ThNa2F6 in P321, #150; r2SCAN+rVV10; min. optical phonon freq.: 52 1/cm; highest Γ-point phonon frequency including LO–TO splitting: 479 1/cm; total bandwidth of hyperbolic dispersion: 194 1/cm
Ta3O7F in P2/c, #13; r2SCAN+rVV10; min. optical phonon freq.: 24 1/cm; highest Γ-point phonon frequency including LO–TO splitting: 977 1/cm
rubidium hexafluorozirconate in P-3m1, #164; r2SCAN+rVV10; min. optical phonon freq.: 55 1/cm; highest Γ-point phonon frequency including LO–TO splitting: 589 1/cm; total bandwidth of hyperbolic dispersion: 134 1/cm
LiNaCl2 in Fd-3m, #227; r2SCAN+rVV10; min. optical phonon freq.: 99 1/cm; lowest polar transverse optical phonon frequency ωTO: 169 1/cm; negative-permittivity bandwidth in the 30–330 cm⁻¹ range: 115 1/cm
Ba5Se3Cl4 in R-3m, #166; r2SCAN+rVV10; min. optical phonon freq.: 34 1/cm; highest phonon frequency: 205 1/cm
cesium tin chloride in R3m, #160; r2SCAN+rVV10; min. optical phonon freq.: 30 1/cm; highest Γ-point phonon frequency including LO–TO splitting: 240 1/cm; in-phase vibration frequency of Cs and its periodic replicas: 32 1/cm
SnBi2Te4 in R-3m, #166; r2SCAN+rVV10; min. optical phonon freq.: 29 1/cm; highest Γ-point phonon frequency including LO–TO splitting: 143 1/cm
HfO5C4 in P4/m, #83; r2SCAN+rVV10; min. optical phonon freq.: 79 1/cm; highest Γ-point phonon frequency including LO–TO splitting: 1878 1/cm; total bandwidth of hyperbolic dispersion: 511 1/cm; lowest polar transverse optical phonon frequency ωTO: 79 1/cm
zirconium dibromide in C2/m, #12; r2SCAN+rVV10; min. optical phonon freq.: 90 1/cm; highest Γ-point phonon frequency including LO–TO splitting: 268 1/cm
LiBePdBr5 in Cm; r2SCAN+rVV10; min. optical phonon freq.: 20 1/cm; highest Γ-point phonon frequency including LO–TO splitting: 585 1/cm; total bandwidth of hyperbolic dispersion: 140 1/cm; lowest polar transverse optical phonon frequency ωTO: 50 1/cm
Ta2Hg2O7 in Fd-3m, #227; r2SCAN+rVV10; min. optical phonon freq.: 45 1/cm; highest Γ-point phonon frequency including LO–TO splitting: 913 1/cm